[r2SCAN] SmRu2 intermetallic (P63/mmc, #194): bulk modulus B0 = 161 GPa
[PBEsol] Ge3SeTe2 (P3m1): bulk modulus B0 = 46 GPa
[HSEsol] skutterudite iridium triarsenide: bulk modulus B0 = 161 GPa [measured: bulk modulus = 150 GPa (skutterudite)]
[r2SCAN] La4YN4 (lanthanum yttrium nitride) (C2/m, #12): bulk modulus B0 = 79 GPa
[r²SCAN+rVV10] Ti7NbN8 (Fm-3m): bulk modulus B0 = 306 GPa
[r²SCAN+U] SrMg2NiF8 (strontium magnesium nickel fluoride) (Cmmm, #65): bulk modulus B0 = 93 GPa
[r2SCAN] barium monoaluminate (P6322, #182): bulk modulus B0 = 94 GPa
[r2SCAN] Ba2Al6SnTe12 (barium aluminum tin telluride) (P4/n, #85): bulk modulus B0 = 22 GPa
[r2SCAN] chalcopyrite zinc tin phosphide: bulk modulus B0 = 71 GPa [measured: bulk modulus = 69.4 GPa (chalcopyrite, 298 K)]
[r2SCAN] Sr3Ir4Ga4 intermetallic (I-43m, #217): bulk modulus B0 = 109 GPa
[r2SCAN] YAg2Si2 (yttrium silver silicide) (I4/mmm, #139): bulk modulus B0 = 106 GPa
[r2SCAN] cobalt distannide (C2/m, #12): bulk modulus B0 = 60 GPa